[r²SCAN] tetragonal NiAg8 (I4/mmm): conventional cell volume = 297.3 Å³, number of atoms in the cell = 18, volume per atom = 16.52 Å³
[r²SCAN] Sc3CuO (Pm-3m): unit cell volume (5 atoms) = 80.75 Å³
[r²SCAN+rVV10] In4Te3Se (P2/c): cell volume V = 454.4 Å³, number of formula units Z = 2
[DFT-LDA] rhombohedral GeSb2Se4 (R3m): volume of the conventional unit cell (hexagonal axes) = 525.0 Å³, number of formula units Z = 3, volume per atom = 25.00 Å³
[r²SCAN+D3(BJ)] tetragonal Mg8Ga2SnPb (I4/mmm): unit cell volume = 568.1 Å³, number of atoms in the cell = 24, volume per atom = 23.67 Å³
[r²SCAN+U] monoclinic Tl2Cu3PdF12 (C2): unit-cell volume = 565.6 Å³, number of atoms in the cell = 36
[r²SCAN-L] tetragonal TlInCd2F4Cl2 (I4mm): volume of the unit cell (Z = 2) = 425.7 Å³, volume per atom = 21.29 Å³
[r²SCAN+rVV10] Cr2Se2ICl (Pmm2): cell volume V = 146.0 Å³, number of atoms in the cell = 6
[CHGNet 0.3.0 (machine-learned potential)] WMo (Cmmm): unit cell volume = 64.31 Å³, number of atoms in the cell = 4
[r²SCAN+D3(BJ)] monoclinic SnCl4 (P2/c): volume of the conventional unit cell = 265.7 Å³, number of atoms in the cell = 10, volume per atom = 26.57 Å³
[Tersoff (force field)] GeSi3 (P2/m): volume of the conventional unit cell (8 atoms) = 165.1 Å³
[GGA-PBE] triclinic PdBiSb (P-1): unit-cell volume (Z = 2) = 149.4 Å³
[r²SCAN] BaLaZnRuO6 (P1): unit cell volume (10 atoms) = 127.9 Å³
[PET-MAD-S 1.6+D3(BJ) (machine-learned potential)] monoclinic Ba3SrPt4Te4 (C2/m): volume of the unit cell = 673.3 Å³, number of formula units Z = 2
[HSE] Sm2O2S (P-3m1): volume of the unit cell = 88.10 Å³, number of formula units Z = 1
[PET-MAD-S 1.6 (machine-learned potential)] trigonal Ta2C (P-31m): unit cell volume (Z = 3) = 123.4 Å³
[r²SCAN] tetragonal RbLiWO4 (I-4): volume of the conventional unit cell = 261.3 Å³, number of atoms in the cell = 14, volume per atom = 18.66 Å³
[GGA-PBE] orthorhombic AcOI (Pnma): unit-cell volume = 369.7 Å³, number of formula units Z = 4
[r²SCAN] tetragonal Mn6NiPdN2 (P4/mmm): volume of the unit cell = 121.4 Å³, number of atoms in the cell = 10, volume per atom = 12.14 Å³
[r²SCAN] trigonal HgZn2 (P-3m1): volume of the unit cell = 53.85 Å³, number of atoms in the cell = 3, volume per atom = 17.95 Å³
[r²SCAN] tetragonal Ga4As2PBi (P-42m): unit-cell volume (8 atoms) = 193.1 Å³
[GGA-PBEsol] rock-salt CaO (Fm-3m): unit cell volume = 108.3 Å³, number of atoms in the cell = 8
[DFT-LDA] trigonal Ba2CaS3 (P-3m1): conventional cell volume = 166.6 Å³, number of formula units Z = 1
[r²SCAN+rVV10] monoclinic Cs2CdGeTe4 (C2/c): unit-cell volume (64 atoms) = 2649 Å³
[HSE] orthorhombic Cd3GeS3Te (Amm2): unit-cell volume = 423.4 Å³, number of formula units Z = 2
[GGA-PBEsol] CaTiO3 (Amm2): unit cell volume = 115.1 Å³, number of formula units Z = 2
[GFN1-xTB (tight binding)] Pb6CdSTe6 (R3m): volume of the conventional unit cell (hexagonal axes) = 1216 Å³, number of atoms in the cell = 42, volume per atom = 28.96 Å³
[PBE+U] orthorhombic Eu3SrTa4O14 (Immm): conventional cell volume (44 atoms) = 620.8 Å³
[r²SCAN+U] MgCo3MnO8 (C2): volume of the unit cell = 265.5 Å³, number of formula units Z = 2, volume per atom = 10.21 Å³
[r²SCAN] Mg2Pd3In3 (P63/mcm): volume of the conventional unit cell (Z = 2) = 296.6 Å³
[r²SCANh] rhombohedral LiCa3OsO6 (R-3c): unit cell volume (hexagonal axes) = 792.0 Å³, number of formula units Z = 6
[r²SCAN] tetragonal TiIr2Ga (P4/mmm): unit cell volume = 57.48 Å³, number of formula units Z = 1, volume per atom = 14.37 Å³